DFT results

CsLiCoBr4 (P21/m) by HSE06 => calculated band gap 3.70 eV
La2Pt3AgGe4 (P-4m2) by r2SCAN => resistivity times mean free path along worst axis 24.9 ×10⁻¹⁶ Ω m²
NaClO4·2H2O (P-1) by r2SCAN+rVV10 and r2SCAN => strongest infrared line 3607 cm-1, strongest infrared line's intensity 766 km/mol, total infrared intensity 6018 km/mol, highest polar longitudinal frequency 3767 cm-1
ordered Ba0.5Sr0.5SO4 (R-3), under 5 GPa by MN15-L => calculated smallest direct gap 6.914 eV